First-principles data

crystal; space group; system; theory; remark; result
intermetallic La₃FeBi; R3m, No. 160; +2% biaxial (0001) strain at constant perpendicular cell length; HSE12s+SOC; -; "density of states within about 0.2 eV of the Fermi level 0.673 states/eV per atom; energy relative to the unstrained cell 8.927 meV/atom; mean in-plane stress, positive in tension 2.210 GPa"
intermetallic Au₂AgZn; P4/mmm, No. 123; -; AM05; -; "density of states within about 0.2 eV of the Fermi level 0.263 states/eV per atom; mean Fermi velocity 11.54 10⁵ m/s"
Y₂OsPt₃Si₄ (yttrium osmium platinum silicide); P-4m2, No. 115; -; DFT-LDA; -; density of states within about 0.2 eV of the Fermi level 0.327 states/eV per atom
intermetallic Ta₂CoIr₃; R-3m, No. 166; -; r2SCAN meta-GGA; -; "density of states within about 0.2 eV of the Fermi level 1.235 states/eV per atom; shear modulus (Hill average) 132.6 GPa; Young's modulus (Hill average) 348.0 GPa; elastic constant C11 510.5 GPa; elastic constant C12 242.3 GPa; elastic constant C13 186.1 GPa"
WAs (tungsten arsenide); Pnma, No. 62; +1% equibiaxial strain in (001); r2SCAN meta-GGA; -; "density of states within about 0.2 eV of the Fermi level 0.416 states/eV per atom; energy relative to the unstrained cell 2.414 meV/atom; mean in-plane stress, positive in tension 2.311 GPa"
Hf₂ZrN (hafnium zirconium nitride); Immm, No. 71; -; r2SCAN meta-GGA; -; "density of states within about 0.2 eV of the Fermi level 0.533 states/eV per atom; mean Fermi velocity 3.436 10⁵ m/s; Drude plasma energy (mean over directions) 3.526 eV; resistivity times mean free path, ρλ (mean over directions) 17.25 10⁻¹⁶ Ω m²"
intermetallic Sr₂Cu; I4/mmm, No. 139; with the lattice vectors of Sr₂Au; r2SCAN meta-GGA; doubtful; "density of states within about 0.2 eV of the Fermi level 0.906 states/eV per atom; mean Fermi velocity 4.227 10⁵ m/s"
intermetallic Y₂Au₂Ga; Cmmm, No. 65; -; TM; -; density of states within about 0.2 eV of the Fermi level 0.616 states/eV per atom
intermetallic Ru₂CoAl₄; R-3m, No. 166; -; vdW-DF3-opt1; -; density of states within about 0.2 eV of the Fermi level 0.501 states/eV per atom
Cd₄PbS₅ (cadmium lead sulfide); I4/mmm, No. 139; -; HSE06 hybrid DFT; -; density of states within about 0.2 eV of the Fermi level 0.033 states/eV per atom
CrP; Cmcm; -; r2SCAN meta-GGA; -; "density of states within about 0.2 eV of the Fermi level 0.845 states/eV per atom; mean Fermi velocity 2.666 10⁵ m/s"
Ta₂NbHfN₄ (tantalum niobium hafnium nitride); Pmm2, No. 25; -; r2SCAN meta-GGA; -; density of states within about 0.2 eV of the Fermi level 0.416 states/eV per atom
In₃P₂Sb; I4/mmm, No. 139; under an applied pressure of 1 GPa; HSE06 hybrid DFT; -; density of states within about 0.2 eV of the Fermi level 0.389 states/eV per atom
intermetallic Pd₅In; P-6m2, No. 187; with the lattice vectors of Ag₅In; optPBE-vdW; -; density of states within about 0.2 eV of the Fermi level 1.898 states/eV per atom
ZrNbGe2Sb2; P4mm; -; DFT (PBEsol); -; "density of states within about 0.2 eV of the Fermi level 0.281 states/eV per atom; shear modulus (Hill average) 87.94 GPa; Young's modulus (Hill average) 212.7 GPa; elastic constant C11 206.0 GPa; elastic constant C12 78.89 GPa; elastic constant C13 70.86 GPa"
Ti₂ZrRuN₄ (titanium zirconium ruthenium nitride); P-6m2, No. 187; -; DFT-LDA; -; density of states within about 0.2 eV of the Fermi level 0.675 states/eV per atom
intermetallic BaNi₃Ag₂; P6/mmm, No. 191; with the lattice vectors of BaPt₃Ag₂; r2SCAN meta-GGA; -; "density of states within about 0.2 eV of the Fermi level 0.497 states/eV per atom; spin polarisation near the Fermi level -45.32 %; largest spin moment on one atom 0.722 μB"
intermetallic Y₂Au₄In₃; P-3m1, No. 164; -; r2SCAN meta-GGA; -; density of states within about 0.2 eV of the Fermi level 0.340 states/eV per atom
Sc₂TiRu₃Si₃ (scandium titanium ruthenium silicide); Amm2, No. 38; -; HSE06 hybrid DFT; -; density of states within about 0.2 eV of the Fermi level 0.247 states/eV per atom
intermetallic Zr₄AgAl₃; I4/mmm, No. 139; -; HISS; -; density of states within about 0.2 eV of the Fermi level 0.637 states/eV per atom
NbV₂C₂ (niobium vanadium carbide); R-3m, No. 166; -; HSE06 hybrid DFT; -; density of states within about 0.2 eV of the Fermi level 0.363 states/eV per atom
intermetallic Ca₈Rh; Fm-3m, No. 225; -; MS2; doubtful; density of states within about 0.2 eV of the Fermi level 0.760 states/eV per atom
intermetallic NbPt₃; Pm-3m, No. 221; -0.75% axial strain in the [001] direction; DFT (PBEsol); -; "density of states within about 0.2 eV of the Fermi level 1.337 states/eV per atom; mean Fermi velocity 2.554 10⁵ m/s; energy relative to the unstrained cell 0.579 meV/atom; uniaxial stress, positive in tension -1.613 GPa"
intermetallic Ti₃Co₂Au₃; P-62m, No. 189; -; DFT-LDA; -; density of states within about 0.2 eV of the Fermi level 0.732 states/eV per atom
Cd4Sb2Te; I4/mmm; -; HSEsol+SOC; -; density of states within about 0.2 eV of the Fermi level 0.411 states/eV per atom
intermetallic VPd₃; Pm-3m, No. 221; +0.75% axial strain in the [111] direction; LAK; not the ground state; "density of states within about 0.2 eV of the Fermi level 1.219 states/eV per atom; mean Fermi velocity 2.566 10⁵ m/s; spin polarisation near the Fermi level 76.83 %; largest spin moment on one atom 1.764 μB"
LaTiPt2Ga; I-4m2; -; MS-PBEl; -; density of states within about 0.2 eV of the Fermi level 0.861 states/eV per atom
Ni₃Te₂ (nickel telluride); Cmcm, No. 63; -; BEEF-vdW; -; density of states within about 0.2 eV of the Fermi level 0.738 states/eV per atom
Hf₄NbC₄ (hafnium niobium carbide); I4/m, No. 87; -3% biaxial (001) strain at constant perpendicular cell length; DFT-LDA; -; density of states within about 0.2 eV of the Fermi level 0.447 states/eV per atom
Al; P6/mmm, No. 191; -; DFT (PBEsol); -; density of states within about 0.2 eV of the Fermi level 0.507 states/eV per atom
(100)-oriented intermetallic Ti₅IrGa₂ surface; I4/mmm, No. 139; film 6.8 angstroms in thickness; HSE06 hybrid DFT; -; density of states within about 0.2 eV of the Fermi level 0.651 states/eV per atom
intermetallic CaVPt₂Sn; I-4m2, No. 119; -; vdW-DF3-opt2; -; density of states within about 0.2 eV of the Fermi level 0.686 states/eV per atom